DFT results

Q: What does r²SCAN give for trigonal Li2Nb2S3Se (space group #156)?
A: The specific heat at constant volume at 298 K is 0.465 kJ/(kg K).

Q: What does r²SCAN give for triclinic AgCuF3 (space group #2)?
A: The specific heat at constant volume at 298 K is 0.489 kJ/(kg K).

Task: estimate the r²SCAN result for monoclinic CrOSe (space group #12).
Answer: specific heat at constant volume at 298 K 0.427 kJ/(kg K)

Task: estimate the r²SCAN result for monoclinic S6ScY3 (space group #11).
Answer: specific heat at constant volume at 298 K 0.452 kJ/(kg K)

Task: estimate the r²SCAN result for tetragonal Ba3F8Sr (space group #139).
Answer: specific heat at constant volume at 298 K 0.425 kJ/(kg K)

Task: estimate the r²SCAN result for Ag2B2SeS3 (space group C2).
Answer: specific heat at constant volume at 298 K 0.398 kJ/(kg K)

Task: estimate the r2SCAN+rVV10 result for C18H20MnN4O8 (space group P-1).
Answer: specific heat at constant volume at 298 K 1.06 kJ/(kg K)

Q: What does r2SCAN+U give for rhombohedral F6GeNi (space group #148)?
A: The specific heat at constant volume at 298 K is 0.646 kJ/(kg K).

Task: estimate the r²SCAN result for cubic In6O9PtSi2 (space group #225).
Answer: specific heat at constant volume at 298 K 0.324 kJ/(kg K)

Q: What does r2SCAN+U give for monoclinic FePO4·H2O (space group #15)?
A: The specific heat at constant volume at 298 K is 0.737 kJ/(kg K).

Task: estimate the r²SCAN result for ZnO (space group P3m1).
Answer: specific heat at constant volume at 298 K 0.489 kJ/(kg K)

Q: What does r2SCAN+rVV10 give for orthorhombic BiOF (bismuth oxyfluoride) (space group #62)?
A: The specific heat at constant volume at 298 K is 0.269 kJ/(kg K).

Task: estimate the r²SCAN result for Ca3VN3 (space group Cmcm).
Answer: specific heat at constant volume at 298 K 0.659 kJ/(kg K)

Q: What does r²SCAN give for monoclinic ZnC4O4·2H2O (space group #15)?
A: The specific heat at constant volume at 298 K is 0.951 kJ/(kg K).

Q: What does r²SCAN give for orthorhombic BaCaO7V2 (space group #62)?
A: The specific heat at constant volume at 298 K is 0.526 kJ/(kg K).

Task: estimate the r²SCAN result for tetragonal AsMg2Na2P (space group #99).
Answer: specific heat at constant volume at 298 K 0.690 kJ/(kg K)

Q: What does r²SCAN give for tetragonal OSeZn2 (space group #122)?
A: The specific heat at constant volume at 298 K is 0.391 kJ/(kg K).

Q: What does r2SCAN+rVV10 give for rhombohedral Ba2BrCuO2 (space group #166)?
A: The specific heat at constant volume at 298 K is 0.298 kJ/(kg K).

Task: estimate the r²SCAN result for monoclinic IKO3U (space group #11).
Answer: specific heat at constant volume at 298 K 0.281 kJ/(kg K)

Q: What does r2SCAN+rVV10 give for orthorhombic CdAs2 (cadmium diarsenide) (space group #33)?
A: The specific heat at constant volume at 298 K is 0.270 kJ/(kg K).

Q: What does r²SCAN give for monoclinic LiScP2O7 (lithium scandium pyrophosphate) (space group #4)?
A: The specific heat at constant volume at 298 K is 0.777 kJ/(kg K).

Q: What does r²SCAN give for tetragonal erbium phosphate?
A: The specific heat at constant volume at 298 K is 0.376 kJ/(kg K).

Q: What does r²SCAN give for monoclinic C2F5LaN4Sr3 (space group #8)?
A: The specific heat at constant volume at 298 K is 0.513 kJ/(kg K).

Q: What does r2SCAN+U+rVV10 give for NiCo5O12 (space group P-1)?
A: The specific heat at constant volume at 298 K is 0.546 kJ/(kg K).